Computed values

crystal, symmetry, method, result
LiV2CrH6, C2/m, r2SCAN meta-GGA, volume of the conventional unit cell 146.8 Å³; number of atoms in the cell 20
MnAu12Zn3, P-6m2, r2SCAN meta-GGA, unit cell volume 267.7 Å³; number of formula units Z 1
In3AlB2N6, Cm, DFT-LDA, cell volume (24 atoms) 270.1 Å³
YRe2GeC, Cmcm, DFT (PBEsol), unit-cell volume (Z = 4) 317.5 Å³; volume per atom 15.88 Å³
POI3, Pmn21, HSE06+D3, volume of the unit cell 408.6 Å³; number of atoms in the cell 10
SnGeSb4Te8, P1, DFT (PBE), conventional cell volume 489.6 Å³; number of formula units Z 1
Pd3TlBiS2, R-3m, r2SCAN meta-GGA, unit cell volume (hexagonal axes) 437.2 Å³; number of atoms in the cell 21; volume per atom 20.82 Å³
Fe3CoPt4Ni4, Pmm2, PET-OMat-S (machine-learned potential), cell volume 154.1 Å³; number of atoms in the cell 12